Calculated properties

Ra4CmIr3O12 (space group C2/m)
functional: r²SCAN
states at the Fermi level per eV per atom of its element (Ra 6d): 0.045
states at the Fermi level per eV per atom of its element (Cm 6d): 0.040
states at the Fermi level per eV per atom of its element (Cm 5f): 0.37
states at the Fermi level per eV per atom of its element (Ir 5d): 0.94
states at the Fermi level per eV per atom of its element (O 2p): 0.20

Cr1 Pd2 Se2 (space group No. 72)
functional: r²SCAN
states at the Fermi level per eV per atom of its element (Pd 4d): 0.25
states at the Fermi level per eV per atom of its element (Cr 3d): 0.44
states at the Fermi level per eV per atom of its element (Se 4p): 0.23

Fe1 Ga1 Ir1 V1 (space group No. 216)
functional: r²SCAN
states at the Fermi level per eV per atom of its element (V 3d): 0.50
states at the Fermi level per eV per atom of its element (Fe 3d): 0.52
states at the Fermi level per eV per atom of its element (Ir 5d): 0.27
states at the Fermi level per eV per atom of its element (Ga 4s): 0.011
states at the Fermi level per eV per atom of its element (Ga 4p): 0.12

Co3 Ga9 Nd2 (space group No. 63)
functional: r²SCAN
states at the Fermi level per eV per atom of its element (Nd 5d): 0.54
states at the Fermi level per eV per atom of its element (Co 3d): 0.84
states at the Fermi level per eV per atom of its element (Ga 4s): 0.022
states at the Fermi level per eV per atom of its element (Ga 4p): 0.18

Ca8Ga2Al (space group Immm)
functional: r²SCAN
states at the Fermi level per eV per atom of its element (Ca 3d): 0.27
states at the Fermi level per eV per atom of its element (Ga 4s): 0.003
states at the Fermi level per eV per atom of its element (Ga 4p): 0.16
states at the Fermi level per eV per atom of its element (Al 3p): 0.18

SrNb2F11 (space group Ibam)
functional: r²SCAN
states at the Fermi level per eV per atom of its element (Sr 4d): 0.006
states at the Fermi level per eV per atom of its element (Nb 4d): 0.45
states at the Fermi level per eV per atom of its element (F 2p): 0.024

Hf3 Sn1 (space group No. 139)
functional: r²SCAN
states at the Fermi level per eV per atom of its element (Hf 5d): 0.63
states at the Fermi level per eV per atom of its element (Sn 5s): 0.009
states at the Fermi level per eV per atom of its element (Sn 5p): 0.16

Hf2 Pd1 Ta1 (space group No. 123)
functional: r²SCAN
states at the Fermi level per eV per atom of its element (Hf 5d): 0.60
states at the Fermi level per eV per atom of its element (Ta 5d): 0.78
states at the Fermi level per eV per atom of its element (Pd 4d): 0.17

In1 Np2 S6 Tl3 (space group No. 12)
functional: r²SCAN+rVV10
states at the Fermi level per eV per atom of its element (S 3p): 0.012

Mg3Pd12Al (space group P4/mmm)
functional: r²SCAN
states at the Fermi level per eV per atom of its element (Pd 4d): 0.97
states at the Fermi level per eV per atom of its element (Al 3p): 0.17

B24 Sc1 Zr1 (space group No. 166)
functional: r²SCAN
states at the Fermi level per eV per atom of its element (Sc 3d): 0.34
states at the Fermi level per eV per atom of its element (Zr 4d): 0.35
states at the Fermi level per eV per atom of its element (B 2p): 0.064

Ba2PdAu6Si (space group R-3m)
functional: r²SCAN
states at the Fermi level per eV per atom of its element (Ba 5d): 0.53
states at the Fermi level per eV per atom of its element (Pd 4d): 0.28
states at the Fermi level per eV per atom of its element (Au 5d): 0.070
states at the Fermi level per eV per atom of its element (Si 3p): 0.29